First-principles data

Crystal  Space group  Functional  Result
platinum tin selenide PtSnSe  Pca21, No. 29  r2SCAN  Pugh ratio (K/G) 1.89; longitudinal sound velocity 4.38 km/s; transverse elastic wave velocity v_t 2.44 km/s; Debye sound velocity v_D 2.72 km/s; T_D 293 K; κ_min 0.68 W m⁻¹ K⁻¹
ordered Ba2.5Sr0.5Au2  C2/m, No. 12  r2SCAN  nearest-neighbour bond length d(Ba–Au) 3.22 Å; nearest-neighbour bond length d(Sr–Au) 3.27 Å